{"compound": "IrNi2Fe", "space_group": "I-4m2", "method": "r2SCAN", "shortest Fe–Ir distance [Å]": 2.55, "shortest Fe–Ni distance [Å]": 2.55, "shortest Ni–Ni distance [Å]": 2.55}
{"compound": "SnSc2K2S6", "space_group": "C2/m", "method": "r2SCAN+rVV10", "√⟨u_a²⟩ of Sn at 298 K [Å]": 0.086, "rms displacement of Sn along the b axis at 298 K [Å]": 0.084, "Sn c-axis RMS displacement at 298 K [Å]": 0.106, "√⟨u_a²⟩ of S at 298 K [Å]": 0.094, "rms displacement of S along the b axis at 298 K [Å]": 0.094, "S c-axis RMS displacement at 298 K [Å]": 0.102}
{"compound": "SmKO2", "space_group": "R-3m", "system": "+2.25% uniaxial strain along [11-20]", "method": "r2SCAN", "magnetic moment [Bohr magnetons per atom]": 1.25}
{"compound": "ThK4O4", "space_group": "C2/m", "method": "r2SCAN", "energy above hull (E_hull) [meV/atom]": 25, "atomization energy per atom [eV/atom]": 4.54, "ρ_calc [g/cm³]": 4.00, "heat of formation with spin-orbit effects included [eV/atom]": -2.239}
{"compound": "NiCoTe2O6", "space_group": "C2", "system": "at 300 K", "method": "r2SCAN+U", "50% quantile of the κL-weighted phonon frequency distribution for a 100 nm grain size [cm⁻¹]": 54, "90% quantile of the κL-weighted phonon frequency distribution for a 100 nm grain size [cm⁻¹]": 237}
{"compound": "InBiO2", "space_group": "P6_3/mmc", "method": "r2SCAN", "shear modulus of elasticity [GPa]": 41.9, "E-modulus [GPa]": 113, "transverse contraction ratio": 0.35, "ρ_calc [g/cm³]": 8.81, "bulk modulus [GPa]": 125, "elastic anisotropy index Aᵁ": 2.5}
{"compound": "Bi2PbS4", "space_group": "R-3m", "system": "2D form, 1 layer", "method": "BEEF-vdW", "cleavage energy [J/m^2]": 0.19}
{"compound": "Al6CoNb14C7", "space_group": "P6_3/m", "method": "r2SCAN", "bulk modulus [GPa]": 183}
{"compound": "Ni2CuZn3", "space_group": "P4/mmm", "method": "r2SCAN", "worst-axis ρ0λ [×10⁻¹⁶ Ω m²]": 10.1}
{"compound": "Ca3VN3", "space_group": "Cmcm", "system": "Si on N's site, site 8g at 0.19 0.62 0.25", "method": "HSE06", "donor level (0/+1) above Ev [eV]": 0.24, "donor level (0/+1) below Ec [eV]": 1.65, "acceptor level (−1/0) above Ev [eV]": 1.09, "acceptor level (−1/0) below Ec [eV]": 0.80}
{"compound": "PtNiGe2", "space_group": "Pmn2_1", "method": "r2SCAN", "per-atom electron population of the occupied Ni(3d) states": 8.9, "occupied Ni 3d band center relative to the Fermi level [eV]": -2.31, "per-atom electron population of the occupied Pt(5d) states": 8.9, "occupied Pt 5d band center relative to the Fermi level [eV]": -4.63, "per-atom electron population of the occupied Ge(4s) states": 1.5, "occupied Ge 4s band center relative to the Fermi level [eV]": -9.33}
{"compound": "Sn3Ag2Te4", "space_group": "C2/m", "method": "HSE06", "calculated bandgap energy [eV]": 0.40}
{"compound": "MnPO4 (manganese(III) phosphate)", "space_group": "C2/c", "method": "r2SCAN+U", "√⟨u_a²⟩ of Mn at 298 K [Å]": 0.079, "rms displacement of Mn along the b axis at 298 K [Å]": 0.064, "Mn c-axis RMS displacement at 298 K [Å]": 0.072, "√⟨u_a²⟩ of P at 298 K [Å]": 0.061, "rms displacement of P along the b axis at 298 K [Å]": 0.057, "P c-axis RMS displacement at 298 K [Å]": 0.070}
{"compound": "K3ScSi2O7", "space_group": "P63/mmc", "system": "electrons", "method": "HSE06 + spin-orbit coupling", "maximum S²σ/τ at 300 K [×10¹⁰ W/(m K² s)]": 3.2, "maximum S²σ/τ at 600 K [×10¹⁰ W/(m K² s)]": 8.8}
{"compound": "AgSr3AsTe2", "space_group": "P6_3/mmc", "system": "(21-30) face", "method": "r2SCAN+rVV10", "remark": "perhaps lowered by a distortion", "surface energy σ [J/m^2]": 0.79}
{"compound": "IrNi3Mg2Si4", "space_group": "P-4m2", "method": "r2SCAN", "ωp [eV]": 4.77, "vF,rms [×10⁵ m/s]": 6.35, "product of electrical resistivity ρ and carrier mean free path λ [×10⁻¹⁶ Ω m²]": 14.3, "minimum plasma frequency [eV]": 3.36, "ωp,max [eV]": 5.34, "resistivity scaling figure of merit ρλ for the best axis [×10⁻¹⁶ Ω m²]": 11.3}